First-principles data

According to r2SCAN+U, BiFe(BO3)2 in R-3, rhombohedral (at 300 K) has a cutoff frequency for 50% of the phonon heat transport of 59 cm⁻¹ and a cutoff frequency for 90% of the phonon heat transport of 235 cm⁻¹.
At the r2SCAN+rVV10 level, Ca3Sn2S7 in P63, hexagonal (at 600 K) shows an a-axis κ_ph within one 100 nm crystallite of 0.81 W m-1 K-1, an intragranular κ_lat along the b axis (grain size 100 nm) of 0.81 W m-1 K-1 and an intragrain lattice thermal conductivity along c for a grain size of 100 nm of 2.0 W m-1 K-1.
According to MACE-MPA-0 (machine-learned potential), LaFeCoP2 in I-4m2 has a c44 of 46.87 GPa, a Poisson's ratio (Voigt–Reuss–Hill average) of 0.326, a polycrystalline longitudinal elastic wave velocity v_l of 5.404 km s⁻¹, a polycrystalline transverse sound velocity of 2.748 km s⁻¹ and a Θ_D (elastic) of 365.9 K.
At the r2SCAN+U level, FrMoF4 in P4/mbm, tetragonal shows a calculated bandgap of 3.87 eV.
According to r2SCAN+U shifted to the HSE06 gap, NpVF6 in Fm-3m, cubic has an α_dir(589 nm) of 0.00 per μm.
At the r2SCAN+rVV10 level, Sb2S3 in R-3c, rhombohedral shows a calculated smallest valence-to-conduction band gap at the same k-point of 1.213 eV. When Sb2S3 (Pnma) is measured, the smallest direct gap is 1.72 eV (single crystal, optical absorption).
According to GFN1-xTB (tight binding), Ti2V2CN3 in Cmmm, orthorhombic (+3.6% uniaxial strain along [001]) has a volume of 8.5 Å3/atom.
At the r2SCAN meta-GGA level, ordered SrMg0.5Zn1.5In2 in P-4m2, tetragonal shows a plasma frequency ω_p of 5.30 eV, an RMS Fermi velocity of 8.15 ×10⁵ m/s, a product of resistivity and mean free path of 14.9 ×10⁻¹⁶ Ω m², a lowest plasma frequency ω_p of 4.59 eV, a highest plasma frequency ω_p in any direction of 5.62 eV and a resistivity–mean free path product along the best axis of 13.1 ×10⁻¹⁶ Ω m².
According to r2SCAN meta-GGA, Mg4MnN4 in P-1, triclinic has a formation energy from the elements of -0.77 eV/atom.
At the r2SCAN + SOC level, Cs2La2CeSe6 in C2/m, monoclinic shows a valence-band spin-splitting energy of 0.00 meV, a spin-splitting parameter α of the valence band of 0.00 eV Å, a spin splitting of the conduction band of 0.00 meV and a spin-splitting coefficient α_CB of 0.00 eV Å.
According to GGA-PBEsol, V4CN in C2/m, monoclinic has a polycrystalline longitudinal elastic wave velocity v_l of 8.400 km s⁻¹, a polycrystalline transverse sound velocity of 4.780 km s⁻¹ and a Θ_D (elastic) of 724.3 K.
At the r2SCAN meta-GGA level, MoFeSi in F-43m, cubic shows a plasma frequency ω_p of 0.70 eV, an RMS Fermi velocity of 2.83 ×10⁵ m/s and a product of resistivity and mean free path of 382 ×10⁻¹⁶ Ω m².
According to r2SCAN meta-GGA, La5Ni4 in C2/m, monoclinic has a B_0 of 40 GPa.
According to r2SCAN+rVV10, ZnBeSe2 in Pna21, orthorhombic has a net magnetization of 0.00 μ_B/atom.
According to r2SCAN+rVV10, K2Mg2SbP in P4mm has an effective mass of holes in the a–b plane of 0.43 m_0 and a m_h* (∥ c) of 28 m_0.
According to r2SCAN meta-GGA, TaMo2 in P-3m1, trigonal has a Ta 5d PDOS per atom integrated over occupied states of 3.9, a centroid of the occupied Ta 5d PDOS (E_F = 0) of -2.31 eV, a Mo 4d PDOS per atom integrated over occupied states of 5.2 and a centroid of the occupied Mo 4d PDOS (E_F = 0) of -2.36 eV.